Computed values

Within r²SCAN, AsInN2Ti4 (#187) is found to have a quadrupole coupling size (As) of 62.8 MHz, a highest NQR line (As) of 31.4 MHz, a field gradient Vzz (N) of -0.24 ×10²¹ V/m², a field gradient's asymmetry (N) of 0.00, a quadrupole coupling size (N) of 0.116 MHz and a highest NQR line (N) of 0.087 MHz. Within r2SCAN+rVV10, C12H8Cl2N4Ni (#14) is found to have a quadrupole coupling size (Cl) of 18.0 MHz and a highest NQR line (Cl) of 9.25 MHz. Au4BaGa (#12) was studied in r²SCAN, where its quadrupole coupling size (Ga) equals 24.3 MHz and its highest NQR line (Ga) equals 12.3 MHz. Within r2SCAN+rVV10, BrGaSr2 (#11) is found to have a quadrupole coupling size (Br) of 11.5 MHz and a highest NQR line (Br) of 5.90 MHz.